r2SCAN gives orthorhombic LaInOSe2 (Aem2) a shortest La–O distance of 2.40 Å and a shortest In–Se distance of 2.51 Å.
r2SCAN gives cubic TbCu2In (Fm-3m) a K0 of 96 GPa.
r2SCAN with HSE06 band edges gives PdCoO2 deposited on CdSe (000-1) (remark: this method failed a lab check: a barrier's change between two contacts on one III–V crystal; this method failed a lab check: a barrier's change between two nitrides or other such compounds on Si or Ge) a Schottky barrier to the conduction band of 0.73 eV and a Schottky barrier to the valence band of 0.68 eV.
r2SCAN predicts that hexagonal RbAgSeO4 (P6_3) has a convex hull distance ΔE_hull of 19 meV per atom, a cohesion energy of 3.53 eV per atom and a mass per unit volume of 4.24 g/cc.
PET-MAD-S 1.6 (machine-learned potential) predicts that MgCd2Hg2Te5 (I-4m2) (+2% uniaxial strain along [001]) has a V/N of 35 A^3/atom.
r2SCAN gives monoclinic NaAgZrSe3 (P2_1/m) an electron effective mass mn* (density of states) of 0.92 mₑ, a Nc at 300 K of 2.2e+19 cm^-3, an energy distance from the lowest conduction band to the next of 0.23 eV, a valence-band hole effective mass of 0.70 mₑ, a hole DOS mass mdh of 1.1 mₑ and an effective density of states at the valence band edge at 300 K of 2.9e+19 cm^-3.
r2SCAN predicts that rhombohedral CdB (R-3m) has an electronic density of states near the Fermi level (within about 0.2 eV) of 0.285 states/eV per atom and a ⟨vF⟩ of 9.434 10⁵ m/s.
HSE06 predicts that Cs2ZnOF2 (Cmcm) has a calculated Eg^dir of 3.71 eV and a calculated Eg (with SOC) of 3.71 eV.